With a learned potential, quasi-harmonic to first order, at constant pressure, without any electrons' part, on a structure that the potential relaxed and DFT didn't, we obtain for CoReZr (space group Imma) a molar heat capacity C<sub>p</sub> at 300 K using a machine-learning force field of 71.7 J/(mol K).
Calculations on YBO<sub>3</sub> (yttrium borate) (space group R-3c) with a learned potential, quasi-harmonic to first order, at constant pressure, without any electrons' part, on a structure that the potential relaxed and DFT didn't yield a molar heat capacity C<sub>p</sub> at 300 K using a machine-learning force field of 81.0 J/(mol K).